Computed values

IrAg (space group Pm-3m) by HSE06 -> volume per atom 15.5 Å3/atom
GaSbSeTe2 (space group C2) by PBEsol -> volume per atom 28.6 Å3/atom
SmSF(001) (P4/nmm)/La3TaO7(100) (Cmcm) junction by r2SCAN+rVV10 with HSE06 band edges (remark: 4f levels left out) -> band offset VBM(SmSF) − VBM(La3TaO7) -1.40 eV, band offset CBM(SmSF) − CBM(La3TaO7) -4.29 eV
K2LiScBr6 (space group I4/m), +1.5% biaxial strain in the (001) plane by r2SCAN0 -> calculated electronic band gap 5.56 eV
V4GaAl (space group P4/mmm) by r2SCAN -> absolute value of eQV_zz/h at the aluminum nucleus 6.61 MHz, max. NQR freq. (Al) 1.98 MHz
Sr3Fe2RuO9 (space group P-3m1) by r2SCAN+U -> partial DOS of Sr 4d states at EF per eV and Sr atom 0.001, partial DOS of Fe 3d states at EF per eV and Fe atom 0.11, partial DOS of Ru 4d states at EF per eV and Ru atom 0.040, partial DOS of O 2p states at EF per eV and O atom 0.084
BeSiSb2 (space group I-42d) by r2SCAN+SOC (remark: The undoped crystal's own electrons and holes change the coefficient by 10 μV/K or more up to 10¹⁸ per cm³ at 600 K and up to 10¹⁹ at 900 K, and the second set's often at heavier doping and lower temperature too. Those values hang on the gap, and on giving electrons and holes the same relaxation time. r2SCAN usually makes a gap too narrow. HSE06 gives these bands a gap of 0.73 eV) -> intrinsic σ/τ at room temperature 0.00032 ×10¹⁸ per Ω m s, intrinsic σ/τ at 600 K 0.065 ×10¹⁸ per Ω m s, intrinsic σ/τ at 900 K 0.51 ×10¹⁸ per Ω m s
Y2NS (space group P63/mmc) by r2SCAN -> reflectance at 450 nm 22 %, reflectance at 550 nm 32 %, reflectance at 633 nm 34 %, reflectance at 650 nm 35 %
trititanium aluminide(30-31) surface (space group P63/mmc) by r2SCAN -> E_vac − EF 3.88 eV
Hf2Ta2AlC3 (space group P63/mmc) by r2SCAN -> interband ε2 at 0.5 eV 17, interband ε2 at 0.75 eV 14, interband ε2 at 1 eV 16, interband ε2 at 1.25 eV 17, interband ε2 at 1.5 eV 27, interband ε2 at 2 eV 22
Ba5Se4S (space group Immm), Vac_S by DD-RSH-CAM (remark: further charges may be stable) -> charge-state transition level (2+/+) referenced to the VBM 2.16 eV, charge-state transition level (2+/+) under the CBM 1.32 eV, charge-state transition level (+/0) referenced to the VBM 3.23 eV, charge-state transition level (+/0) under the CBM 0.26 eV
PbGaNpO5 (space group C2/c) by r2SCAN -> VB effective density of states at room temperature 3.1e+20 per cm³, spacing between the uppermost valence band and the next one of like spin 0.10 eV, depth of the opposite-spin valence-band top below the VBM 1.51 eV
AgRhSnS4 (space group Imma), at 300 K by r2SCAN -> lattice contribution to the thermal conductivity 4.5 W/mK, phonon thermal conductivity of the isotopically pure crystal 4.5 W/mK, lattice thermal conductivity at a grain size of 100 nm 2.6 W/mK, thermal diffusivity of the lattice 2.4 mm²/s, constant-volume heat capacity 1.83 MJ/(m³ K), heat-capacity-weighted phonon–phonon linewidth in per cent of frequency 1.4
ThSn2S4 (space group I4/mmm) by HSE06+D3 -> formation enthalpy -1.19 eV/atom
B4SbAs3 (space group P-43m) by LDA -> ν_VRH 0.162, empirically predicted hardness HV 17.97 GPa, polycrystalline longitudinal sound velocity 7.213 km s⁻¹, polycrystalline shear wave velocity 4.580 km s⁻¹, Debye temperature ΘD from the average sound velocity 618.4 K
Li5UO6 (space group C2/m) by r2SCAN -> calculated electronic band gap 0.00 eV